Crystal  Space group  Method  Result
AuCu3S2  R-3m, no. 166  r²SCAN  hole mass (in the ab plane) 2.0 m_e; hole mass (along c) 1.2 m_e
AgBaLiS4Si  I-4, no. 82  r²SCAN  hole mass (in the ab plane) 0.82 m_e; hole mass (along c) 1.0 m_e
ordered CaBr1.5Cl0.5  P-3m1, no. 164  r²SCAN+rVV10  hole mass (in the ab plane) 3.0 m_e; hole mass (along c) 0.66 m_e
La6O8Se  R-3  r²SCAN  hole mass (in the ab plane) 3.9 m_e; hole mass (along c) 2.6 m_e
PmRb2SmTe4  P2/m, no. 10  r²SCAN+rVV10  hole mass (along b) 0.39 m_e; hole mass (along a) 0.39 m_e; hole mass (normal to the ab plane) 2.3 m_e
barium indate (Ba2In2O5)  Pmm2, no. 25  r²SCAN  hole mass (along c) 0.43 m_e; hole mass (along a) 0.50 m_e
C30H48O  P1, no. 1  r²SCAN+rVV10  hole mass (along a) 3.6 m_e; hole mass (at 4° from the normal to the ac plane) 24 m_e
Br3KTi  P1, no. 1  r²SCAN+U+rVV10  hole mass (along a) 3.1 m_e
Ag2AlGaO4  I-4, no. 82  r²SCAN  hole mass (in the ab plane) 2.3 m_e
KAg3Cl4  I-42m  r²SCAN+rVV10  hole mass (in the ab plane) 0.76 m_e; hole mass (along c) 8.3 m_e
AcFeO6Pu  P312, no. 149  r²SCAN+U  hole mass (in the ab plane) 8.7 m_e
Br3INp  Pmma, no. 51  r²SCAN+rVV10  hole mass (along b) 0.65 m_e
ClGdHI  P63mc, no. 186  r²SCAN+rVV10  hole mass (in the ab plane) 1.3 m_e; hole mass (along c) 6.5 m_e
Cs2S3Sn  C2/m, no. 12  r²SCAN+rVV10  hole mass (along b) 1.2 m_e; hole mass (at 9° from c) 4.5 m_e; hole mass (at 9° from the normal to the bc plane) 7.1 m_e
Ba2AsP  Cm  r²SCAN+rVV10  hole mass (along b) 0.15 m_e; hole mass (at 22° from c) 0.41 m_e; hole mass (at 6° from [101]) 1.2 m_e
CoO8V3  P1, no. 1  r²SCAN+U  hole mass (normal to the bc plane) 3.5 m_e; hole mass (along b) 5.7 m_e
Cl9TeW  P-1, no. 2  r²SCAN+U+rVV10  hole mass (at 7° from the normal to the bc plane) 2.6 m_e; hole mass (at 8° from c) 5.2 m_e; hole mass (at 4° from the normal to the ac plane) 7.9 m_e
Li4GeTcO6  C2  r²SCAN  hole mass (along b) 3.4 m_e; hole mass (at 9° from [10−1]) 8.2 m_e; hole mass (at 9° from [101]) 16 m_e
CsIn2Sn2Br7  Imm2  r²SCAN+rVV10  hole mass (along a) 0.19 m_e; hole mass (along c) 1.3 m_e
Bi4Br2O5  P21, no. 4  r²SCAN  hole mass (along b) 6.8 m_e; hole mass (at 6° from [101]) 7.4 m_e; hole mass (at 23° from [10−1]) 35 m_e
O3PRb2  C2/m, no. 12  r²SCAN  hole mass (at 10° from c) 1.6 m_e; hole mass (along b) 13 m_e; hole mass (at 10° from the normal to the bc plane) 31 m_e
La2O2Pd  I4/mmm, no. 139  r²SCAN  hole mass (in the ab plane) 0.15 m_e
C2H6Te2  C2/c, no. 15  r²SCAN+rVV10  hole mass (at 6° from the normal to the bc plane) 0.47 m_e; hole mass (at 6° from c) 1.1 m_e; hole mass (along b) 4.0 m_e
Bi2O5Zr  Pnma, no. 62  r²SCAN  hole mass (along b) 0.44 m_e; hole mass (along a) 0.70 m_e; hole mass (along c) 1.4 m_e